First-principles data

Task: estimate the Boltzmann equation in r2SCAN, with Ga's mass set to 114.8 result for titanium gallium aluminum nitride (Ti4GaAlN2) [P-6m2] (temperature: 300, mass of: Ga, mass: 114.8).
Answer: mean phonon Γ/ω at room temperature (r2SCAN BTE, atomic mass of one species altered) 0.57 %, wave-like tunneling fraction of the lattice thermal conductivity at room temperature from the Boltzmann transport equation in r2SCAN with the mass of one element altered 0.46 %, 4-phonon to total scattering rate ratio τ_4ph⁻¹/τ_tot⁻¹ for heat-carrying modes with one element's mass rescaled (phonon BTE, r2SCAN, 300 K) 5.9 % and Λ50 at room temperature (phonon BTE, r2SCAN, mass of one element changed) 29.2 nm